compound & symmetry & theory & result \\
\hline
Y2NiSb & Pnma & DFT (r2SCAN) & energy above the convex hull 6 meV/atom; cohesive energy 4.74 eV per atom; D(E$_{F}$) 0.76 per eV per atom; bare electronic specific heat coefficient γ 7.16 mJ/(mol K²); calculated density 6.15 g/cm^3; energy of formation including the spin-orbit interaction -0.881 eV per atom \\
hexagonal LaPd$_{3}$Zn$_{2}$ & P6/mmm, no. 191 & DFT (r2SCAN) & energy above the convex hull 0.0 meV/atom; cohesive energy 3.93 eV per atom; D(E$_{F}$) 0.42 per eV per atom; bare electronic specific heat coefficient γ 5.94 mJ/(mol K²); calculated density 9.07 g/cm^3 \\
rhombohedral Au$_{4}$Rb$_{10}$Se & R-3m, no. 166 & DFT (r2SCAN) & energy above the convex hull 45 meV/atom; cohesive energy 1.97 eV per atom; D(E$_{F}$) 0.60 per eV per atom; bare electronic specific heat coefficient γ 21.1 mJ/(mol K²); calculated density 4.07 g/cm^3; energy of formation including the spin-orbit interaction -0.365 eV per atom \\
HfSe5 & Cmcm & r2SCAN+rVV10 & energy above the convex hull 29 meV/atom; cohesive energy 4.12 eV per atom; D(E$_{F}$) 0.004 per eV per atom; bare electronic specific heat coefficient γ 0.054 mJ/(mol K²); calculated density 6.10 g/cm^3; energy of formation including the spin-orbit interaction -0.751 eV per atom \\
Rb4AgPu3S8 & R-3m & r2SCAN+rVV10 & energy above the convex hull 43 meV/atom; cohesive energy 4.25 eV per atom; D(E$_{F}$) 0.76 per eV per atom; bare electronic specific heat coefficient γ 28.6 mJ/(mol K²); calculated density 5.48 g/cm^3 \\
monoclinic FeLa$_{2}$Sn$_{2}$ & C2/m, no. 12 & DFT (r2SCAN) & energy above the convex hull 146 meV/atom; cohesive energy 4.40 eV per atom; D(E$_{F}$) 0.47 per eV per atom; bare electronic specific heat coefficient γ 5.50 mJ/(mol K²); calculated density 6.82 g/cm^3; energy of formation including the spin-orbit interaction -0.593 eV per atom \\
tetragonal CoNi$_{2}$Zn & P4/mmm, no. 123 & DFT (r2SCAN) & energy above the convex hull 42 meV/atom; cohesive energy 3.97 eV per atom; D(E$_{F}$) 0.53 per eV per atom; bare electronic specific heat coefficient γ 4.96 mJ/(mol K²); calculated density 9.02 g/cm^3 \\
orthorhombic Ni$_{3}$PdZr$_{4}$ & Pmm2, no. 25 & DFT (r2SCAN) & energy above the convex hull 17 meV/atom; cohesive energy 5.60 eV per atom; D(E$_{F}$) 0.51 per eV per atom; bare electronic specific heat coefficient γ 9.68 mJ/(mol K²); calculated density 7.81 g/cm^3 \\
tetragonal NiPd$_{9}$V$_{2}$ & P4/mmm, no. 123 & DFT (r2SCAN) & energy above the convex hull 31 meV/atom; cohesive energy 4.43 eV per atom; D(E$_{F}$) 1.12 per eV per atom; bare electronic specific heat coefficient γ 31.8 mJ/(mol K²); calculated density 10.74 g/cm^3 \\
tetragonal CeNiRhSi$_{2}$ & P4/nmm, no. 129 & DFT (r2SCAN) & energy above the convex hull 0.0 meV/atom; cohesive energy 5.68 eV per atom; D(E$_{F}$) 0.52 per eV per atom; bare electronic specific heat coefficient γ 6.15 mJ/(mol K²); calculated density 7.44 g/cm^3 \\
hexagonal In$_{2}$Se$_{6}$Ta$_{3}$ & P-6m2, no. 187 & r2SCAN+rVV10 & energy above the convex hull 17 meV/atom; cohesive energy 5.01 eV per atom; D(E$_{F}$) 0.29 per eV per atom; bare electronic specific heat coefficient γ 7.5 mJ/(mol K²); calculated density 8.35 g/cm^3; energy of formation including the spin-orbit interaction -0.779 eV per atom \\
tetragonal Ag$_{3}$In$_{4}$La$_{2}$Mg & P-4m2, no. 115 & DFT (r2SCAN) & energy above the convex hull 46 meV/atom; cohesive energy 3.19 eV per atom; D(E$_{F}$) 0.58 per eV per atom; bare electronic specific heat coefficient γ 13.6 mJ/(mol K²); calculated density 7.25 g/cm^3 \\
PbCoPtO6 & P-31c & r2SCAN+U & energy above the convex hull 86 meV/atom; D(E$_{F}$) 0.39 per eV per atom; bare electronic specific heat coefficient γ 8.19 mJ/(mol K²); calculated density 9.13 g/cm^3; energy of formation including the spin-orbit interaction -0.875 eV per atom \\
Li3MnPu2S6 & C2/m & DFT (r2SCAN) & energy above the convex hull 14 meV/atom; cohesive energy 4.34 eV per atom; D(E$_{F}$) 0.48 per eV per atom; bare electronic specific heat coefficient γ 13.6 mJ/(mol K²); calculated density 5.28 g/cm^3; energy of formation including the spin-orbit interaction -1.661 eV per atom \\
MgAu3Zn4 & Immm & DFT (r2SCAN) & energy above the convex hull 33 meV/atom; cohesive energy 2.51 eV per atom; D(E$_{F}$) 0.23 per eV per atom; bare electronic specific heat coefficient γ 4.32 mJ/(mol K²); calculated density 11.57 g/cm^3; energy of formation including the spin-orbit interaction -0.283 eV per atom \\
monoclinic Ag$_{3}$La$_{6}$Zn & P2$_{1}$/m, no. 11 & DFT (r2SCAN) & energy above the convex hull 32 meV/atom; cohesive energy 3.57 eV per atom; D(E$_{F}$) 0.96 per eV per atom; bare electronic specific heat coefficient γ 22.7 mJ/(mol K²); calculated density 6.85 g/cm^3 \\
tetragonal AuNiSn$_{2}$Sr & P4/nmm, no. 129 & DFT (r2SCAN) & energy above the convex hull 58 meV/atom; cohesive energy 3.79 eV per atom; D(E$_{F}$) 0.42 per eV per atom; bare electronic specific heat coefficient γ 4.90 mJ/(mol K²); calculated density 8.57 g/cm^3; energy of formation including the spin-orbit interaction -0.517 eV per atom \\
monoclinic Ca$_{2}$Cu$_{2}$Sn$_{3}$ & C2/m, no. 12 & DFT (r2SCAN) & energy above the convex hull 125 meV/atom; cohesive energy 3.44 eV per atom; D(E$_{F}$) 0.48 per eV per atom; bare electronic specific heat coefficient γ 7.84 mJ/(mol K²); calculated density 5.86 g/cm^3; energy of formation including the spin-orbit interaction -0.332 eV per atom \\
tetragonal AsMgRh$_{2}$ & P4/mmm, no. 123 & DFT (r2SCAN) & energy above the convex hull 119 meV/atom; cohesive energy 4.36 eV per atom; D(E$_{F}$) 0.34 per eV per atom; bare electronic specific heat coefficient γ 3.20 mJ/(mol K²); calculated density 8.88 g/cm^3 \\
tetragonal NSc$_{5}$Se$_{4}$ & I4/m, no. 87 & DFT (r2SCAN) & energy above the convex hull 107 meV/atom; cohesive energy 5.30 eV per atom; D(E$_{F}$) 0.42 per eV per atom; bare electronic specific heat coefficient γ 9.9 mJ/(mol K²); calculated density 4.91 g/cm^3 \\
hexagonal ScY$_{3}$ & P-6m2, no. 187 & DFT (r2SCAN) & energy above the convex hull 40 meV/atom; cohesive energy 4.06 eV per atom; D(E$_{F}$) 0.79 per eV per atom; bare electronic specific heat coefficient γ 7.48 mJ/(mol K²); calculated density 4.10 g/cm^3 \\
orthorhombic CuPdZn$_{3}$ & Pnma, no. 62 & DFT (r2SCAN) & energy above the convex hull 15 meV/atom; cohesive energy 2.78 eV per atom; D(E$_{F}$) 0.26 per eV per atom; bare electronic specific heat coefficient γ 3.10 mJ/(mol K²); calculated density 9.09 g/cm^3 \\
monoclinic Co$_{3}$FeLa$_{2}$ & Cm, no. 8 & DFT (r2SCAN) & energy above the convex hull 210 meV/atom; cohesive energy 4.36 eV per atom; D(E$_{F}$) 0.61 per eV per atom; bare electronic specific heat coefficient γ 8.64 mJ/(mol K²); calculated density 8.25 g/cm^3 \\
tetragonal C$_{2}$TaZr & P4/mmm, no. 123 & DFT (r2SCAN) & energy above the convex hull 49 meV/atom; cohesive energy 8.07 eV per atom; D(E$_{F}$) 0.27 per eV per atom; bare electronic specific heat coefficient γ 2.56 mJ/(mol K²); calculated density 10.27 g/cm^3; energy of formation including the spin-orbit interaction -0.844 eV per atom \\
ErMn6Ge6 & P6/mmm & DFT (r2SCAN) & energy above the convex hull 17 meV/atom; D(E$_{F}$) 0.24 per eV per atom; bare electronic specific heat coefficient γ 7.4 mJ/(mol K²); calculated density 8.24 g/cm^3; net magnetisation without the 4f contribution 0.00 μB per formula unit \\
monoclinic GaMg$_{2}$Pt$_{2}$ & C2/c, no. 15 & DFT (r2SCAN) & energy above the convex hull 30 meV/atom; cohesive energy 4.33 eV per atom; D(E$_{F}$) 0.23 per eV per atom; bare electronic specific heat coefficient γ 2.70 mJ/(mol K²); calculated density 9.64 g/cm^3; energy of formation including the spin-orbit interaction -0.781 eV per atom \\
Ti5Ga & P-62m & DFT (r2SCAN) & energy above the convex hull 48 meV/atom; cohesive energy 4.56 eV per atom; D(E$_{F}$) 0.81 per eV per atom; bare electronic specific heat coefficient γ 11.40 mJ/(mol K²); calculated density 5.13 g/cm^3 \\
rhombohedral C$_{4}$NaNi$_{3}$O$_{12}$ & R32, no. 155 & r2SCAN+U & energy above the convex hull 35 meV/atom; D(E$_{F}$) 0.25 per eV per atom; bare electronic specific heat coefficient γ 11.8 mJ/(mol K²); calculated density 3.71 g/cm^3 \\
monoclinic I$_{6}$MnV & C2/m, no. 12 & r2SCAN+U+rVV10 & energy above the convex hull 88 meV/atom; D(E$_{F}$) 0.73 per eV per atom; bare electronic specific heat coefficient γ 13.84 mJ/(mol K²); calculated density 5.08 g/cm^3; energy of formation including the spin-orbit interaction -0.523 eV per atom \\
tetragonal BaSnZn & P4/nmm, no. 129 & DFT (r2SCAN) & energy above the convex hull 39 meV/atom; cohesive energy 2.85 eV per atom; D(E$_{F}$) 0.16 per eV per atom; bare electronic specific heat coefficient γ 1.17 mJ/(mol K²); calculated density 5.82 g/cm^3; energy of formation including the spin-orbit interaction -0.600 eV per atom \\
monoclinic Co$_{3}$Ir$_{2}$Rh & P2$_{1}$/m, no. 11 & DFT (r2SCAN) & energy above the convex hull 50 meV/atom; cohesive energy 5.61 eV per atom; D(E$_{F}$) 0.95 per eV per atom; bare electronic specific heat coefficient γ 13.44 mJ/(mol K²); calculated density 14.32 g/cm^3; energy of formation including the spin-orbit interaction 0.030 eV per atom \\
tetragonal C$_{3}$Sn$_{4}$Y$_{10}$ & I4/mmm, no. 139 & DFT (r2SCAN) & energy above the convex hull 0.0 meV/atom; cohesive energy 5.34 eV per atom; D(E$_{F}$) 0.37 per eV per atom; bare electronic specific heat coefficient γ 14.8 mJ/(mol K²); calculated density 5.58 g/cm^3; energy of formation including the spin-orbit interaction -0.806 eV per atom \\